Computed values

We ran VASP (PBEsol with hybrid band edges) on GaSb with 30% AlSb, doped with 10^19.38 cm⁻³ Zn, grown at 400 °C with anion share 1 and 10^−1 bar of hydrogen, annealed at 400 °C and found that its log10 of the holes per cm³ is 19.38, its acceptor level is 0.0175 eV, its log10 of the compensating charge per cm³ is 15.09 and its supersaturation is -0.198 eV.
We ran DFT (r2SCAN) on LaPt$_{2}$Hg$_{2}$ (I4/mmm) and found that its density is 13.77 g/cm³, its energy above competing phases is 84 meV/atom, its cohesive energy is 3.89 eV/atom and its states at Fermi level is 0.49 per eV per atom.
When TiRhNiAl (P4mm) is calculated with DFT-PBEsol, the elastic Debye temperature is 412.8 K.
When RhSbAs (P2$_{1}$/c) (gap: own, wavelength: 589, thickness: 500) is calculated with DFT (r2SCAN), the birefringence at 589 nm is 0.267.
When K$_{2}$S (Fm$\bar{3}$m) is calculated with DFT-PBEsol, the lowest optical phonon at the zone centre (negative if imaginary) is 128.5 cm⁻¹, the mean lattice thermal conductivity at 300 K is 3.864 W/(m K) and the mean lattice thermal conductivity at 300 K with a single isotope of each element is 3.892 W/(m K).
When Cu$_{3}$PO$_{4}$ (I$\bar{4}$2m) (no spin) is calculated with r2SCAN+rVV10, the density is 5.39 g/cm³, the cohesive energy is 4.63 eV/atom and the states at Fermi level is 0.10 per eV per atom.
We ran r2SCAN+U on K$_{3}$Ti$_{2}$F$_{9}$ (Cm) and found that its largest atomic moment is 0.67 μB, its magnetisation is 0.00 T and its lead of parallel spins over the best other order is -10 meV per magnetic atom.
We ran hybrid DFT (HSE06) on PbBiO$_{2}$I (Cmcm) and found that its calculated least direct gap is 3.28 eV.